Simulation summary

With r2SCAN + SOC, we obtain for holes in rhombohedral Na₃SmBr₆ (R3̄) a thermoelectric power at 900 K and a carrier density of 1e+18 cm⁻³ of 786 μV K⁻¹, a thermoelectric power at 900 K and a carrier density of 1e+19 cm⁻³ of 588 μV K⁻¹, a thermoelectric power at 900 K and a carrier density of 1e+20 cm⁻³ of 390 μV K⁻¹ and a thermoelectric power at 900 K and a carrier density of 1e+21 cm⁻³ of 194 μV K⁻¹. With r2SCAN+rVV10, we obtain for rhombohedral SbSiTe₃ (R3̄) a bulk modulus B_0 of 25 GPa.